DFT results

In2Hg3ZnY6 [No. 107] was studied in DFT (LDA) (remark: doubtful: it includes the strain energy of another functional's geometry), where its mixing energy relative to Y3Zn2In and Y3Hg2In in the P4/mmm structure equals 5.015 meV/atom.